First-principles data

formula  space group  theory  remark  result
ordered MgTe0.5Se0.5  #160  r2SCAN+rVV10  -  C_V,m at 50 K 16.4 J/(mol K); C_V,m at 100 K 30.2 J/(mol K); C_V,m at 200 K 42.6 J/(mol K); C_V,m at 298 K 46.4 J/(mol K); C_V,m at 600 K 49.0 J/(mol K); C_V,m at 1000 K 49.6 J/(mol K)
amorphous Mo54B40P6  -  r2SCAN  a learned potential made the glass  DOS(E_F) 0.47 per eV per atom; Sommerfeld constant from the bare density of states 1.3 ×10⁻⁴ k_B/K per atom
BaMgGe2  #62  r2SCAN  -  E_hull 49 meV atom⁻¹; cohesive energy 3.41 eV atom⁻¹; Fermi-level density of states 0.17 per eV per atom; Sommerfeld parameter γ from the bare DOS at E_F 1.60 mJ/(mol K²); ρ 4.92 g cm⁻³
InVF3  #221  r2SCAN+U  -  vib. entropy (50 K) 32.0 J/(mol K); vib. entropy (100 K) 73.0 J/(mol K); vib. entropy (200 K) 134.5 J/(mol K); vib. entropy (298 K) 178.0 J/(mol K); vib. entropy (600 K) 260.5 J/(mol K); vib. entropy (1000 K) 323.0 J/(mol K)